Formula; Space group; Theory; Remark; Result
tetragonal CdSnP₂(110) on tetragonal CuInSe₂(110); -; r2SCAN+rVV10 with dielectric-dependent hybrid r2SCAN band edges; not checked against measurements; "valence offset (film less substrate) -0.11 eV; conduction offset (film less substrate) 0.41 eV"
Mg₂TaCu; I4/mmm; PET-OMat-S (machine-learned potential); -; volume 17 Å³/atom